DFT results

1. C₉H₁₅NO₄ (space group P1̄): r2SCAN+rVV10 volume 8 Å^3/atom
2. TaCuRb₂Se₄ (space group Fddd), point defect Ti_Ta, in the growth regime where the defect forms most readily: r2SCAN+rVV10 with HSE06 band edges (remark: further charges may be stable) defect formation energy of the 0 charge state for EF at the valence band edge 0.48 eV, defect formation energy of the -1 charge state for EF at the valence band edge 1.45 eV
3. Co5Pt2Ni (space group R3m): PBEsol+DMFT highest long-lived on-site d-electron moment in the paramagnetic (PM) phase 1.227 μB, largest equal-time local magnetic moment of any d shell 1.786 μB
4. monoclinic zirconium molybdate (space group C2/c): r2SCAN meta-GGA shortest center-to-vertex distance in the Mo coordination polyhedron 1.681 Å, longest Mo–X distance (X = first-shell neighbor) 2.051 Å
5. GdB₂C₂ (space group P4/mbm): r2SCAN meta-GGA shear modulus 131 GPa, Young's modulus 316 GPa
6. TaPaMn₂O₈ (space group Imm2): r2SCAN+U energy above the convex hull 230 meV atom⁻¹, density ρ 7.28 g cm⁻³, ΔEf with SOC -2.716 eV atom⁻¹
7. Cu₂SiTe₃ (space group Cmc2₁): rVV10 (remark: doubtful: it includes the strain energy of another functional's geometry) E_form 0.0 eV atom⁻¹
8. AlZnIrCa (space group C2/m): r2SCAN meta-GGA calculated SOC-corrected band gap 0.00 eV
9. B₅N₄P (space group I4̄): RS-DDH calculated energy band gap 4.5 eV
10. La2CuAl2 (space group C2/m): r2SCAN meta-GGA calculated energy band gap 0.0 eV
11. Pbca HfO2(010) on Fd-3m Si(110): r2SCAN+rVV10 with HSE06 band edges barrier height for holes going from the film to the substrate -4.31 eV, barrier height for electrons going from the substrate to the film 0.584 eV [lab value: the interface of Si with HfO2: valence band offset 3.25 eV (Si's edge is the higher, film, XPS), conduction band offset 2 eV (HfO2's edge is the higher, film, internal photoemission)]
12. WTa (space group Fd3̄m): the Boltzmann equation for a metal (r2SCAN, scaled by Ziman's formula, with PBEsol's spin-orbit correction) ρph(77 K) from Ziman's resistivity formula 1.15 μΩ·cm
13. wurtzite gallium nitride (space group P6₃mc), (Fᵢ–Hᵢ) defect complex: HSE06 hybrid DFT (remark: F_i–H_i can rearrange into a lower defect; shallow levels aren't counted) lowest charge at which the defect is stable 0 e
14. VWSe₄ (space group Cmm2): rev-vdW-DF2 E_form -0.6 eV atom⁻¹
15. Ga₃RhLa₄ (space group Pmm2): r2SCAN meta-GGA average La Bader charge 1.22 e, average Rh Bader charge -1.46 e, average Ga Bader charge -1.14 e
16. FeTi₃P₆O₂₄ (space group R3): r2SCAN+U stiffness matrix element C15 0.4 GPa
17. Pd₈SbSe₂(110) slab (space group C2/m), 7.7 Å thick film: mTASK WF 4.1 eV
18. Si2N3H (space group Cmc21): r2SCAN meta-GGA energy above the convex hull 0.0 meV atom⁻¹, cohesive energy Ec 5.43 eV atom⁻¹, density ρ 2.74 g cm⁻³
19. Ca₂Ra₃Si₂N₆ (space group C2/c): r2SCAN meta-GGA E_form -1.1 eV atom⁻¹
20. GaRh₂Ta (space group P4/mmm), cell parameters taken from VRh₂Ga: HISS calculated energy band gap 0.0 eV
21. Bi2CuIrO8 (space group Cmmm), at 300 K: r2SCAN meta-GGA median mean free path (MFP) of heat-conducting phonons 29 nm, median heat-carrier speed 2.8 km s⁻¹, median phonon scattering time for heat-carrying modes 9.0 ps
22. Zn₁₁PtY (space group C2/m): r2SCAN meta-GGA interband part of Im ε(ω) at a photon energy of 3 eV 17, interband part of Im ε(ω) at a photon energy of 5 eV 6.1
23. BaCaPd2 (space group R-3m): r2SCAN meta-GGA L* value 73, a* (CIELAB colour) 1, b* value 2, CIELAB chroma C* 3
24. Sr₂LiNSe (space group P4/mmm): PBEsol+D3 E_form -1.4 eV atom⁻¹